Calculated properties

formula & space group & system & method & remark & net magnetic moment μ [μB per atom] \\
\hline
Ti$_{3}$Cr$_{3}$GaGe$_{2}$ (titanium chromium gallium germanide) & No. 62 & - & DFT-r2SCAN & - & 0.0 \\
SrMn$_{2}$F$_{6}$ (strontium manganese fluoride) & No. 12 & (010) facet, thickness t = 6.1 Å & r2SCAN+rVV10 & not the ground state & 1.1 \\
LiV$_{2}$N$_{3}$ (lithium vanadium nitride) & No. 63 & - & DFT-r2SCAN & the magnetic order is undecided & 0.0 \\
RbPuTeBr$_{2}$ & No. 63 & - & r2SCAN+rVV10 & - & 1.0 \\
Ti-Ir-Cu compound Ti$_{6}$IrCu & No. 139 & - & DFT-r2SCAN & - & 0.0 \\
InGeTe & No. 166 & - & DFT-r2SCAN & - & 0.0 \\
ordered SnTe$_{0.5}$Se$_{0.5}$ & No. 11 & - & r2SCAN+rVV10 & - & 0.0 \\
TiFeCoGe & F-43m & - & DFT-r2SCAN & - & 0.0 \\
antiperovskite MgCo3C & Pm-3m & - & DFT-r2SCAN & - & 0.0 \\
CaNi$_{2}$(AsO$_{4}$)$_{2}$ & No. 148 & - & r2SCAN+U & - & 0.0 \\
Sn$_{3}$O$_{4}$ (tin oxide) & No. 14 & - & DFT-r2SCAN & - & 0.0 \\